## orthorhombic Hf2Fe2Ir4CoNi3Ga4 in Fmm2, no. 42
mBEEF results
remark: another spin order may be lower
net magnetic moment: 8.51 μB per formula unit

## Fe3GaAl2 in P4/mmm
v2-sregTM results
remark: other calculations of this phase find no net moment
net magnetic moment: 2.08 μB per formula unit

## NaGaGeSi2As2 in R3m
r²SCAN+rVV10 results
net magnetic moment: 0.00 μB per formula unit

## NiIrBe3 in I4mm
r²SCAN results
net magnetic moment: 0.00 μB per formula unit

## tetragonal BaReRuP2 in I-4m2, no. 119
GGA-PBE results
net magnetic moment: 0.00 μB per formula unit

## tetragonal Sr2AuAl7 in P-4m2, no. 115
r²SCAN results
net magnetic moment: 0.00 μB per formula unit

## orthorhombic CuTa12Mo11O48 in Fmm2, no. 42
r²SCAN+U results
net magnetic moment: 0.00 μB per formula unit

## ilmenite CdSnO3 in R-3, no. 148
HSE results
net magnetic moment: 0.00 μB per formula unit

## orthorhombic Co2Ir in Immm, no. 71
r²SCAN results
net magnetic moment: 4.88 μB per formula unit

## tetragonal ZnMnFe2S4 in I-42m, no. 121
r²SCAN results
remark: the magnetic order is undecided
net magnetic moment: 0.00 μB per formula unit

## orthorhombic LiBaSb in Pnma, no. 62
r²SCAN+rVV10 results
net magnetic moment: 0.00 μB per formula unit

## orthorhombic Zn2InOF5 in Cmmm, no. 65
r²SCAN+rVV10 results
net magnetic moment: 0.00 μB per formula unit

## rhombohedral Ho3AlS6 in R3, no. 146
r²SCAN results
remark: 4f moments left out
net magnetic moment: 0.00 μB per formula unit

## orthorhombic KAuBr2 in Pnma, no. 62
r²SCAN+rVV10 results
net magnetic moment: 0.00 μB per formula unit

## triclinic ZnGa2TeS3 in P1, no. 1
r²SCAN results
net magnetic moment: 0.00 μB per formula unit

## In3AsTe3 in Cm
HSEsol results
net magnetic moment: 0.00 μB per formula unit

## monoclinic Ta20Si13 in C2/c, no. 15
GGA-PBEsol results
net magnetic moment: 0.00 μB per formula unit

## tetragonal Tl2MnCl5Br in I4mm, no. 107
r²SCAN0 results
remark: another spin order may be lower
net magnetic moment: 3.00 μB per formula unit

## tetragonal Er2CuCd in P4/mmm, no. 123
r²SCAN results
remark: 4f moments left out
net magnetic moment: 0.00 μB per formula unit

## rhombohedral Ba2NbO3(BO3) in R3m, no. 160
r²SCAN results
net magnetic moment: 0.00 μB per formula unit

## orthorhombic Y2MgS4 in Cmc21, no. 36
HSE results
net magnetic moment: 0.00 μB per formula unit

## orthorhombic Nb4SiTe4 in Pbam, no. 55
r²SCAN results
net magnetic moment: 0.00 μB per formula unit

## La2Co3AuSi4 in P-4m2
GGA-PBE results
remark: another spin order may be lower
net magnetic moment: 2.23 μB per formula unit

## tetragonal Heusler Rh2CoSb
r²SCAN results
net magnetic moment: 2.21 μB per formula unit

## hexagonal Mg2Fe3Ge in P63/mmc, no. 194
r²SCAN results
net magnetic moment: 0.00 μB per formula unit

## monoclinic La2Cu2O5 in Pm, no. 6
r²SCAN+U results
net magnetic moment: 0.00 μB per formula unit

## monoclinic NaNpWO4(SO4) in C2, no. 5
r²SCAN results
net magnetic moment: 0.00 μB per formula unit

## rhombohedral MgZnSn2(SO4)6 in R3, no. 146
r²SCANh results
net magnetic moment: 0.00 μB per formula unit

## Hf3B in R-3m
r²SCAN results
net magnetic moment: 0.00 μB per formula unit

## NiIr2S4 in Fd-3m
r²SCAN results
net magnetic moment: 0.00 μB per formula unit

## orthorhombic Co4In3Ge in Pmmm, no. 47
HSEsol results
remark: another spin order may be lower
net magnetic moment: 4.77 μB per formula unit

## cubic Sr3AlN in Pm-3m, no. 221
r²SCAN results
net magnetic moment: 0.00 μB per formula unit